Computed values

W3Ag in P2/m by EAM (force field) => cell volume V (4 atoms) 66.93 Å³, volume per atom 16.73 Å³